Compound, Space group, Case, Theory, Remark, Result
AsSeS, C2/m, -, r²SCAN + SOC, "The undoped crystal's own electrons and holes change the coefficient by 10 μV/K or more up to 10¹⁹ per cm³ at 600 K and up to 10²⁰ at 900 K, and the second set's often at heavier doping and lower temperature too. Those values, of which some even have their sign reversed, hang on the gap, and on giving electrons and holes the same relaxation time. r2SCAN usually makes a gap too narrow. HSE06 gives these bands a gap of 0.69 eV", "undoped Seebeck coefficient (best conducting, 300 K) -595 μV/K; undoped Seebeck coefficient (best conducting, 600 K) -348 μV/K; undoped Seebeck coefficient (best conducting, 900 K) -278 μV/K; undoped Seebeck coefficient (second, 300 K) 287 μV/K; undoped Seebeck coefficient (second, 600 K) 402 μV/K; undoped Seebeck coefficient (second, 900 K) 332 μV/K"
ordered CdBr0.5Cl1.5, Pm, -, r²SCAN+rVV10, -, energy above hull 3 meV/atom; cohesive energy 2.68 eV/atom; density 4.41 g/cm³
Cu2CdSiTeSe3, Cm, -, DFT-r2SCAN, -, "electronic permittivity 9.11; lowest optical vibration at Γ 46 cm⁻¹; highest vibration at Γ, with the longitudinal shift 405 cm⁻¹; polar coupling factor 1/ε∞ − 1/ε0 0.0244"
Na3Pu3SnSe8, R-3m, -, r²SCAN+rVV10, -, "electrons per atom (filled shells, Se 4p) 4.6; band centre from the Fermi level (filled shells, Se 4p) -2.57 eV"
magnesium silicon arsenide (MgSiAs2), Pna21, -, PET-MAD-S 1.6 (machine-learned potential), -, lowest optical phonon at the zone centre (negative if imaginary) 65.42 cm⁻¹
P6/mmm ScB2(10-11) on P63/mmc Al5C3N(0001), -, -, r²SCAN+rVV10 with HSE06 band edges, this method failed a lab check: a barrier's change between two metals on one substrate, electron barrier 0.337 eV; hole barrier 1.96 eV
V8Si3O16, P-4m2, -, r²SCAN+U, -, largest atomic moment 1.72 μB; magnetisation 0.00 T
BaGeS3, P21/c, -, DFT-HSE06, -, calculated band gap 2.92 eV
Tl2Cd(CO3)2, R-3m, -, r²SCAN+rVV10, -, energy above hull 28 meV/atom; cohesive energy 4.86 eV/atom; density 6.78 g/cm³; formation energy with spin-orbit coupling -1.319 eV/atom
Hg0.867Ru0.133S, F-43m, random solid solution, r²SCAN+rVV10, -, volume 24.4 Å³ per atom
InAl2As3, Imm2, ε_biax = -1.2% in the (001) plane, DFT-PBEsol, -, lowest optical phonon at the zone centre (negative if imaginary) 63.28 cm⁻¹; mean lattice thermal conductivity at 300 K 19.38 W/(m K); mean lattice thermal conductivity at 300 K with a single isotope of each element 19.41 W/(m K)
BiCuTe2, Pnma, -, DFT-r2SCAN, -, shear modulus 18 GPa; Young's modulus 46 GPa